Computed values

RhCaSi (space group P4/nmm), (100) facet, 4.1 Å thick | PBEsol+DMFT | electronic heat capacity coefficient γ: 8.133 mJ/(mol K²)